r2SCAN meta-GGA predicts that the 189Os Mössbauer spectrum of tetragonal CaOs2P2 (I4/mmm, no. 139) has an Os isomer shift relative to a ¹⁸⁹Ir source of 0.77 mm/s.